Compound; Space group; Functional; Result
yttrium platinum germanide YPt7Ge2; I4/mmm; r2SCAN meta-GGA; volume of the unit cell (20 atoms) 336.6 Å³
strontium neodymium copper selenide SrNdCuSe3; Cmcm; r2SCAN+rVV10; "cell volume V (24 atoms) 607.0 Å³; volume per atom 25.29 Å³"
Y-Ti-Hf-Ir compound YTiHfIr2; I-4m2; MS-B86bl; volume of the unit cell (Z = 2) 203.3 Å³
Th-Hf-Pt compound ThHfPt2; P21/m; r2SCAN meta-GGA; cell volume (Z = 2) 172.1 Å³
Ge7C; P-43m; PET-OMAD-S (machine-learned potential); conventional cell volume (8 atoms) 157.1 Å³
half-Heusler CoHfSb; -; B3LYP; "conventional cell volume 225.2 Å³; number of formula units Z 4"
indium tungsten oxide In3WO6; Cm; r2SCAN meta-GGA; "unit cell volume 2281 Å³; number of atoms in the cell 140; volume per atom 16.29 Å³"
NaSbS2; C2/m; SevenNet-0 (machine-learned potential); conventional cell volume (Z = 4) 389.4 Å³
Pb7GeO16; Immm; r2SCAN meta-GGA; "volume of the unit cell (Z = 2) 649.0 Å³; volume per atom 13.52 Å³"
AgPO3; C2/m; DFT (PBEsol); "conventional cell volume 216.6 Å³; number of formula units Z 4; volume per atom 10.83 Å³"
Ti-Al compound Ti4Al3; P6/mmm; MACE-MPA-0 (machine-learned potential); conventional cell volume (Z = 1) 114.9 Å³
silver platinum selenide AgPtSe2; P21/m; r2SCAN+rVV10; "unit cell volume 1606 Å³; number of formula units Z 20"
Mg3NaSiAs; P4/nmm; HSE06 hybrid DFT; volume of the conventional unit cell (12 atoms) 266.0 Å³
Ba8Zn7MoC8O24F16; Pm; r2SCAN meta-GGA; "conventional cell volume 806.4 Å³; number of atoms in the cell 64"
PdCdAu2; F222; HSE06 hybrid DFT; volume of the conventional unit cell (16 atoms) 276.8 Å³
Ba2SrWO6; C2/m; r2SCAN meta-GGA; unit-cell volume (20 atoms) 316.8 Å³
ordered Mg0.5Zn0.5Hf; P4mm; WC; unit cell volume (4 atoms) 77.87 Å³
Ru7Ir3; P-6m2; DFT (PBEsol); volume of the unit cell (Z = 1) 135.4 Å³
K3CrO8; I-42m; HSE06 hybrid DFT; conventional cell volume (24 atoms) 349.4 Å³
hafnium titanium nitride HfTi4N5; Immm; DFT (PBE); "volume of the unit cell 202.2 Å³; number of formula units Z 2"
rocksalt SnTe; Fm-3m; PBE0; "cell volume V 258.4 Å³; number of atoms in the cell 8"
manganese iron oxide MnFeO2; I41/a; r2SCAN+U; volume of the conventional unit cell (Z = 8) 339.5 Å³
Y7CmSi8O28; P1; r2SCAN meta-GGA; "cell volume V 571.1 Å³; number of atoms in the cell 44"
Ga3BN3P; Cm; PET-OMat-S (machine-learned potential); "unit cell volume 193.8 Å³; number of atoms in the cell 16"
CdH2F4; Fddd; PET-MAD-S 1.6 (machine-learned potential); cell volume (56 atoms) 573.7 Å³
calcium tin oxide Ca2SnO4; Pbam; HSE06 hybrid DFT; "unit cell volume (14 atoms) 182.2 Å³; volume per atom 13.01 Å³"
Al10Ru2NbTaTi2; I4/mmm; HSE06 hybrid DFT; "unit-cell volume 488.1 Å³; number of formula units Z 2; volume per atom 15.25 Å³"
C13H11BrO2; P21; r2SCAN+rVV10; "unit cell volume 518.4 Å³; number of atoms in the cell 54"
magnesium chromium nitride MgCrN2; I-42d; r2SCAN+rVV10; "unit cell volume 185.4 Å³; number of atoms in the cell 16"
Cu-Al compound CuAl; Cmcm; r2SCAN meta-GGA; "unit cell volume (8 atoms) 106.3 Å³; volume per atom 13.29 Å³"
barium beryllium chloride BaBeCl4; P21/m; r2SCAN+rVV10; "unit cell volume 329.9 Å³; number of atoms in the cell 12"
Th-Al compound Th3Al4; Immm; r2SCAN+rVV10; unit cell volume (14 atoms) 355.5 Å³